When NaCa2Si3O8(OH) (P-1) is measured, the density is 2.8 g/cm³ (pectolite). DFT-r2SCAN predicts that pectolite (NaCa2Si3O8(OH)) has a shear modulus of elasticity of 50.0 GPa, a modulus of elasticity in tension of 127 GPa, a transverse contraction ratio of 0.27, a mass per unit volume of 2.88 g cm⁻³, a modulus of hydrostatic compression of 90.9 GPa and a Ranganathan–Ostoja-Starzewski anisotropy index of 1.0. HSE06 + spin-orbit coupling gives indium bismuthide (InBi) [P4/nmm, tetragonal] an intrinsic a-axis conductivity per unit relaxation time (σa/τ) at T = 300 K of 77 ×10¹⁸ per Ω m s, an intrinsic a-axis conductivity per unit relaxation time (σa/τ) at T = 600 K of 83 ×10¹⁸ per Ω m s, an intrinsic a-axis conductivity per unit relaxation time (σa/τ) at T = 900 K of 93 ×10¹⁸ per Ω m s, an intrinsic c-axis conductivity normalised by the relaxation time τ at 300 K of 39 ×10¹⁸ per Ω m s, an intrinsic c-axis conductivity normalised by the relaxation time τ at 600 K of 41 ×10¹⁸ per Ω m s and an intrinsic c-axis conductivity normalised by the relaxation time τ at 900 K of 46 ×10¹⁸ per Ω m s. r²SCAN+rVV10 shifted to the HSE06 gap predicts that HgGaSeBr [P3m1] has a n⊥c (λ = 589 nm) of 2.82 and a n (E ∥ c, λ = 589 nm) of 2.81. rVV10 predicts that WMo2S5Te [P3m1, trigonal] (biaxial ε∥ = -0.5%, (0001) plane) has a lowest zone-center optical phonon frequency (negative if imaginary) of 21.19 cm^-1. DFT-r2SCAN predicts that CaTh4Bi5 [Immm, orthorhombic] has an E_form of -0.85 eV atom⁻¹. DFT-r2SCAN gives NiPdSn [P21/m, monoclinic] a shear modulus of elasticity of 39.9 GPa, a modulus of elasticity in tension of 109 GPa, a transverse contraction ratio of 0.37, a mass per unit volume of 10.1 g cm⁻³, a modulus of hydrostatic compression of 135 GPa and a Ranganathan–Ostoja-Starzewski anisotropy index of 1.3. r²SCAN + spin-orbit coupling gives n-type carriers in Sr2VN3 [Cmce, orthorhombic] a 300 K Seebeck coefficient when doped to 1e+18 carriers per cubic centimeter of -510 uV/K, a 300 K Seebeck coefficient when doped to 1e+19 carriers per cubic centimeter of -314 uV/K, a 300 K Seebeck coefficient when doped to 1e+20 carriers per cubic centimeter of -140 uV/K and a 300 K Seebeck coefficient when doped to 1e+21 carriers per cubic centimeter of -38 uV/K. DFT-PBEsol predicts that UCuP2 [P4/nmm, tetragonal] has a mean density of states in a window of roughly ±0.2 eV centred on EF of 1.407 states/eV per atom, an electron spin polarization in an energy window around EF of 75.28 %, a Hill-averaged shear modulus GH of 63.90 GPa, a Hill-averaged Young's modulus of 165.7 GPa, an elastic tensor component C11 of 231.7 GPa and an elastic tensor component C12 of 79.94 GPa. r²SCAN+rVV10 gives Na3GeTe3 [P21/c, monoclinic] a smallest germanium–germanium separation d_min of 2.46 Å, a NN Ge–Te separation of 2.58 Å and a NN Na–Te separation of 3.07 Å. r²SCAN+rVV10 and r²SCAN predicts that SrTeS3 [Pna21, orthorhombic] has a maximum longitudinal piezoelectric stress coefficient of 0.53 C/m², a maximum d33 over all directions of 17.4 pC/N, a maximum shear piezoelectric charge constant of 37.0 pC/N, a hydrostatic charge coefficient dh (absolute value) of 5.8 pC/N, a largest longitudinal open-circuit electric field per unit uniaxial stress of 132 mV m/N and a highest electromechanical coupling constant K² (thickness mode) of 4.0 %. DFT-r2SCAN predicts that La12Ru6Sn [Im-3, cubic] has a 450 nm reflectance of 56 %, a 550 nm reflectance of 56 %, a 633 nm reflectance of 59 % and a 650 nm reflectance of 60 %. r²SCAN+rVV10 gives Ca2RhGa [R3m, rhombohedral] a Ca 3d partial density of states at the Fermi level per eV per Ca atom of 0.39, a Rh 4d partial density of states at the Fermi level per eV per Rh atom of 0.45, a Ga 4s partial density of states at the Fermi level per eV per Ga atom of 0.074 and a Ga 4p partial density of states at the Fermi level per eV per Ga atom of 0.69. r²SCAN+rVV10 shifted to the HSE06 gap gives KGdZnS3 [Cmcm, orthorhombic] a long-wavelength refractive index of 2.20, an ion-clamped dielectric constant of 4.84, a refractive index at 589 nm of 2.30, a Δn(λ → ∞) of 0.113, an optical birefringence at 589 nm of 0.136 and a Vd of 17. DFT-r2SCAN gives W7Mo5 [C2/m, monoclinic] a DOS at EF with SOC of 0.40 per eV per atom. r²SCAN+rVV10 with HSE06 band edges predicts that rhombohedral Ba2BiSbO6(0001)/trigonal hafnium disulfide (0001) has a valence-band offset (Ba2BiSbO6 minus HfS2) of 1.53 eV and a conduction-band offset (Ba2BiSbO6 minus HfS2) of 2.39 eV. DFT-r2SCAN gives the (10-1) surface of K2MnCr2Se6 [C2/m] a surface energy per unit area of 0.37 J m-2. DFT-r2SCAN gives CuZr2 [C2/m, monoclinic] (pressure: 2.5 GPa) (remark: without LO-TO splitting) a maximum zone-center phonon frequency (no LO-TO splitting) of 247 cm^-1. r²SCAN-L predicts that B4N2PSb [Cm] (-3% biaxial strain in the (100) plane, other dimensions held) has a mean density of states in a window of roughly ±0.2 eV centred on EF of 0.108 states/eV per atom. DFT-r2SCAN gives IrSe2 [Pnma] a 450 nm reflectance of 47 %, a 550 nm reflectance of 45 %, a 633 nm reflectance of 45 % and a 650 nm reflectance of 46 %. DFT-r2SCAN predicts that BaInF5 [Immm, orthorhombic] has a bulk/shear modulus ratio of 3.18, a longitudinal elastic wave velocity (vl) of 4.46 km s⁻¹, a transverse speed of sound of 2.10 km s⁻¹, a Debye velocity of 2.36 km s⁻¹, a θ_Debye of 259 K and an amorphous limit of the lattice thermal conductivity of 0.65 W/m-K. DFT-r2SCAN predicts that AgAu6 [R-3, rhombohedral] has a 450 nm reflectance of 51 %, a 550 nm reflectance of 74 %, a 633 nm reflectance of 86 % and a 650 nm reflectance of 88 %. DFT (LDA) predicts that CsHgBrCl2 [P21/m] (remark: doubtful: it includes the strain energy of another functional's geometry) has an E_form of -1.33 eV atom⁻¹. DFT-PBEsol gives Ca4Cl5F3 [Pm, monoclinic] (remark: doubtful: the cell and its end members may not have kept one structure) an E_mix (ref. CaF2 and CaCl2, both Pnma) of 31.22 meV per atom. r²SCAN+rVV10 gives the (100) surface of Cr2MnZnF8 [C2/m] (10.2 Å film) (remark: not the ground state) a maximum local spin moment of 4.372 Bohr magnetons.